orthorhombic ZrSbSe (space group Immm) by r²SCAN+SOC → conventional cell volume (Z = 4) 283.0 Å³
Ca3La8N9H2 (space group P-1) by r²SCAN+rVV10 → conventional cell volume 391.6 Å³, number of formula units Z 1, volume per atom 17.80 Å³
tetragonal CuNiAgTa (space group I-4m2) by MACE-MPA-0 (machine-learned potential) → conventional cell volume 115.7 Å³, number of formula units Z 2, volume per atom 14.46 Å³
monoclinic NbBiO3 (space group P21) by r²SCAN+rVV10 → conventional cell volume 1264 Å³, number of formula units Z 16